Computed values

With DFT-r2SCAN, we obtain for an ultrathin sheet of Ti₂MoS₆ (fixed W₂MoS₆ cell) an electronic density of states near the Fermi level (within about 0.2 eV) of 0.685 states/eV per atom. Calculations on AgPt₂Se₄ (Fd-3m, No. 227) with DFT-r2SCAN yield a B0 of 82 GPa.